With DFT (PBE), we obtain for In3Ga3Al2P8 [P3m1] a unit cell volume of 366.1 Å³ and a number of atoms in the cell of 16.
Calculations on NbMo7N8 [P3m1] with PET-OMat-S (machine-learned potential) yield a unit cell volume of 163.8 Å³ and a number of formula units Z of 1.
With PET-OMat-S (machine-learned potential), we obtain for MnCr2Co6Ge3 [C2/m] a unit cell volume of 285.0 Å³ and a number of formula units Z of 2.
Calculations on InGa3Al2N6 [R3] with DFT (PBEsol) yield a unit cell volume (hexagonal axes, 36 atoms) of 419.5 Å³.
Calculations on Pd2TiIn [Fm-3m] with vdW-DF3-opt2 yield a unit cell volume of 262.1 Å³ and a number of formula units Z of 4.
Calculations on Hf6CNO [P312] with HSE06 hybrid DFT yield a unit cell volume of 140.5 Å³ and a number of formula units Z of 1.
Calculations on Ga2AsSb [Pmn2_1] with DFT (PBEsol) yield a unit cell volume of 407.9 Å³ and a number of formula units Z of 4.
With DFT (PBEsol), we obtain for TiCuSi [P6_3/mmc] a unit cell volume of 80.06 Å³ and a number of atoms in the cell of 6.
Calculations on PbZr2O2 [I4/mmm] with r2SCAN meta-GGA yield a unit cell volume (Z = 2) of 163.0 Å³.
Calculations on Cd2ZnSe2S [Imm2] with r2SCAN meta-GGA yield a unit cell volume of 304.8 Å³, a number of formula units Z of 2 and a volume per atom of 25.40 Å³.
With rev-vdW-DF2, we obtain for NbMo3 [Fm-3m] a unit cell volume of 257.4 Å³, a number of formula units Z of 4 and a volume per atom of 16.09 Å³.
With vdW-DF3-opt2, we obtain for IrPtNi2Si2 [P4mm] a unit cell volume of 75.22 Å³ and a number of atoms in the cell of 6.
With HSE06 hybrid DFT, we obtain for Mn3Si (trimanganese silicide) [Pm-3n] (remark: doubtful) a unit cell volume (8 atoms) of 123.6 Å³.
Calculations on CaMg2ZnBi2N6 [P1] with vdW-DF3-opt1 yield a unit cell volume (Z = 1) of 181.6 Å³.
With HSE06 hybrid DFT, we obtain for Bi(HF2)3 [Pm-3] a unit cell volume (10 atoms) of 95.50 Å³.
With optB86b-vdW, we obtain for K3B6O10Br [R3m] a unit cell volume (hexagonal axes) of 785.4 Å³, a number of atoms in the cell of 60 and a volume per atom of 13.09 Å³.
With r2SCAN meta-GGA, we obtain for WMoN [P2/m] a unit cell volume (Z = 2) of 72.03 Å³ and a volume per atom of 12.00 Å³.
With Stillinger-Weber (force field), we obtain for Cd3ZnTe3Se [R3m] a unit cell volume (hexagonal axes) of 741.1 Å³, a number of atoms in the cell of 24 and a volume per atom of 30.88 Å³.
Calculations on WSSe [R3m] with PBE+D3(BJ) yield a unit cell volume (hexagonal axes) of 167.2 Å³ and a number of formula units Z of 3.
With HSE06 hybrid DFT, we obtain for Ca5Al4Sn [P4/mmm] a unit cell volume (10 atoms) of 262.1 Å³ and a volume per atom of 26.21 Å³.
With PET-OMat-S (machine-learned potential), we obtain for double perovskite barium manganese tungstate (remark: not the ground state) a unit cell volume (40 atoms) of 579.4 Å³.
With DFT (PBEsol), we obtain for AgTl2AlF6 [Fm-3m] a unit cell volume (40 atoms) of 604.1 Å³.
Calculations on IrGe2 [P6/mmm] with MS-PBEl yield a unit cell volume (Z = 1) of 47.25 Å³ and a volume per atom of 15.75 Å³.
Calculations on CeY2In3 [P4/mmm] with PET-OMat-S (machine-learned potential) yield a unit cell volume (Z = 1) of 161.2 Å³ and a volume per atom of 26.87 Å³.
With r2SCAN meta-GGA, we obtain for KCuCdS2 [I-4m2] a unit cell volume (10 atoms) of 223.1 Å³.
With DFT (PBEsol), we obtain for Ba2MgN6Ge6O6 [R-3] a unit cell volume (hexagonal axes, Z = 3) of 925.0 Å³ and a volume per atom of 14.68 Å³.
With DFT (PBEsol), we obtain for Sc4Ag2CuAl [R-3m] a unit cell volume (hexagonal axes, 24 atoms) of 447.6 Å³.
Calculations on CaNi3Sb2 [C2/m] with r2SCAN meta-GGA yield a unit cell volume (Z = 4) of 447.3 Å³.
With DFT (PBEsol), we obtain for Y4CoPtPd [P2/m] a unit cell volume (Z = 2) of 308.4 Å³ and a volume per atom of 22.03 Å³.
With PBE+D3(BJ), we obtain for ordered Cd0.5Hg0.5Cl2 [C2/m] a unit cell volume (12 atoms) of 306.4 Å³.
With r²SCAN+D4, we obtain for Kr (krypton) [Fm-3m] a unit cell volume of 181.1 Å³ and a number of atoms in the cell of 4.
Calculations on Zn4GeBr4 [P-43m] with DFT (PBEsol) yield a unit cell volume (Z = 1) of 237.7 Å³.